Simulation summary

Yb7Au3 (space group P63mc) | DFT-r2SCAN | C11: 58.7 GPa | C12: 31.6 GPa | C13: 31.8 GPa | C33: 45.1 GPa | C44: 14.0 GPa
monoclinic MnH₂CPO₆ (space group C2/m) | r²SCAN+U | C46: -6.0 GPa
hexagonal CuMg₂Se₃ (copper magnesium selenide) (space group P6₃/mcm) | DFT-r2SCAN | C11: 104 GPa | C12: 65.0 GPa | C13: 33.1 GPa | C33: 96.4 GPa | C44: 18.1 GPa
C14H14AgClN4O6 (space group C2/c) | r²SCAN+rVV10 | C44: 18.3 GPa | C55: 14.3 GPa | C66: 11.2 GPa | C15: 6.3 GPa | C25: 4.0 GPa | C35: 24.5 GPa
monoclinic LaFeC₂ (lanthanum iron carbide) (space group Cc) | DFT-r2SCAN | C11: 243 GPa | C12: 83.7 GPa | C13: 66.5 GPa | C22: 243 GPa | C23: 68.9 GPa | C33: 312 GPa
Zr2Cr3Fe (space group Amm2) | DFT-r2SCAN | C11: 143 GPa | C12: 68.2 GPa | C13: 38.8 GPa | C22: 154 GPa | C23: 40.5 GPa | C33: 175 GPa
orthorhombic Ag₃Au₄ intermetallic (space group Immm) | DFT-r2SCAN | C44: 38.9 GPa | C55: 15.3 GPa | C66: 37.8 GPa
orthorhombic Ba₂CuAsP (space group Pmmn) | r²SCAN+rVV10 (remark: elastically unstable) | C11: 84.8 GPa | C12: 23.0 GPa | C13: 24.2 GPa | C22: 84.2 GPa | C23: 32.1 GPa | C33: 95.5 GPa
triclinic Pd₄Pt₃P₂ (palladium platinum phosphide) (space group P-1) | DFT-r2SCAN | C11: 275 GPa | C12: 184 GPa | C13: 154 GPa | C22: 282 GPa | C23: 142 GPa | C33: 190 GPa
hexagonal Y₂Ni₁₂P₇ (yttrium nickel phosphide) (space group P-6) | DFT-r2SCAN | C11: 306 GPa | C12: 143 GPa | C13: 123 GPa | C33: 278 GPa | C44: 73.9 GPa
triclinic C₁₀H₈N₂S (space group P-1) | r²SCAN+rVV10 | C44: 6.8 GPa | C55: 10.6 GPa | C66: 7.1 GPa | C14: 2.0 GPa | C15: 3.1 GPa | C16: 1.9 GPa
YBi2RuO8 (space group Cmmm) | DFT-r2SCAN | C11: 278 GPa | C12: -3.5 GPa | C13: 93.7 GPa | C22: 305 GPa | C23: 129 GPa | C33: 296 GPa
cubic Li₂AuSn intermetallic (space group F-43m) | DFT-r2SCAN | C11: 79.4 GPa | C12: 57.8 GPa | C44: 51.6 GPa
HfNb3 (space group Immm) | DFT-r2SCAN | C44: 47.3 GPa | C55: 24.2 GPa | C66: 45.1 GPa
C7H13N3 (space group P-1) | r²SCAN+rVV10 | C44: 6.2 GPa | C55: 9.2 GPa | C66: 5.8 GPa | C14: 1.8 GPa | C15: -5.6 GPa | C16: -2.1 GPa
monoclinic BaPt₂GeBi (space group P2₁/m) | DFT-r2SCAN | C44: 30.7 GPa | C55: 34.9 GPa | C66: 26.5 GPa | C25: -6.6 GPa | C35: 4.9 GPa